DFT results

According to HSE, orthorhombic Li2HgGeS2Se2 (Fmm2, #42) (under biaxial strain of +2% in the (001) plane, other dimensions fixed) has a mean nearest-neighbour (NN) spacing of 2.381 Å, a shortest S nearest-neighbour distance of 2.239 Å and a maximum distance from S to its first-shell neighbors of 2.674 Å.
According to HSE, monoclinic Pb3Zn3S2Se4 (Cm, #8) (with the lattice vectors of Cd3Zn3S2Se4) has a mean nearest-neighbour (NN) spacing of 2.506 Å and an average of the 4 shortest interatomic distances from the Pb site of 2.886 Å.
According to r²SCAN, a (101)-oriented surface of tetragonal Nb4Ru5Zn (P4/mmm, #123) (thickness t = 12.3 Å) has a mean nearest-neighbour (NN) spacing of 2.591 Å, a slab thickness between the outermost nuclei of 11.49 Å and a separation of the closest pair of atoms of 2.407 Å.
According to r²SCAN, hexagonal Ni5Si (P-62m, #189) (+2.25% strain along [11-20], no Poisson relaxation) has a mean nearest-neighbour (NN) spacing of 2.442 Å, a shortest Si nearest-neighbour distance of 2.444 Å and a maximum distance from Si to its first-shell neighbors of 2.497 Å.
According to r²SCAN, orthorhombic NbNi3 (Pmmn, #59) (under biaxial strain of +1.6% in the (010) plane, other dimensions fixed) has a mean nearest-neighbour (NN) spacing of 2.525 Å, a shortest Nb nearest-neighbour distance of 2.537 Å and a maximum distance from Nb to its first-shell neighbors of 2.654 Å.
According to GGA-PBEsol, a (010) film of La6AgIn5 (about 8 Å thick ({110} on the underlying cubic axes), with Sn for the outermost In) has a mean nearest-neighbour (NN) spacing of 3.316 Å, a separation of the outermost nuclei along the surface normal of 5.665 Å and a distance from a substituted site to the nearest host atom in the film of 3.304 Å.
At the r²SCAN level, rhombohedral Ti2V3Pd (R-3m, #166) (with the lattice vectors of Ti2V3Ni) shows a mean nearest-neighbour (NN) spacing of 2.580 Å and an average of the 6 shortest interatomic distances from the Pd site of 2.498 Å.
At the r²SCAN level, tetragonal BaO2 (I4/mmm, #139) (-3% strain along [100], no Poisson relaxation) shows a mean nearest-neighbour (NN) spacing of 1.889 Å, a shortest O nearest-neighbour distance of 1.491 Å and a maximum distance from O to its first-shell neighbors of 1.491 Å.
According to r²SCAN, monoclinic Sn3Se2Te (P2_1/m, #11) (with the lattice vectors of Pb3Se2Te) has a mean nearest-neighbour (NN) spacing of 2.889 Å and an average of the 6 shortest interatomic distances from the Sn site of 3.153 Å.
At the r²SCAN level, hexagonal CsRbY2O4 (P-6m2, #187) (with the lattice vectors of CsRbLa2O4) shows a mean nearest-neighbour (NN) spacing of 2.600 Å and an average of the 6 shortest interatomic distances from the Y site of 2.420 Å.
At the r²SCAN level, trigonal Zr2C (P-3m1, #164) (with the lattice vectors of Ta2C) shows a mean nearest-neighbour (NN) spacing of 2.200 Å and an average of the 3 shortest interatomic distances from the Zr site of 2.200 Å.
According to r²SCAN, a (10-10)-oriented surface of hexagonal ScAu5 (P-62m, #189) (thickness t = 13.0 Å) has a mean nearest-neighbour (NN) spacing of 2.802 Å, a slab thickness between the outermost nuclei of 11.54 Å and a separation of the closest pair of atoms of 2.660 Å.